First-principles data

Task: estimate the r²SCAN result for SnMo6Se8 [R-3].
Answer: real relative permittivity (n² − k²) at 633 nm 15 and optical dielectric constant (imaginary part, 633 nm) 12

Task: estimate the r²SCAN result for Pd$_{5}$GeAs [P4/mmm, no. 123].
Answer: real relative permittivity (n² − k²) at 633 nm -9.4 and optical dielectric constant (imaginary part, 633 nm) 33